DFT results

Formula  Space group  Method  Relative resistivity variation (assumed scattering rate 1/τ → 0.1/τ) [%]  DMFT power factor in the paramagnetic state at 600 K [μW/(cm K²)]  Paramagnetic DMFT electronic thermal conductivity at 600 K [W/m-K]
VFeCo4Ga2  R-3m  r2SCAN+DMFT at 600 K with a fixed double counting  15  3.3  7.5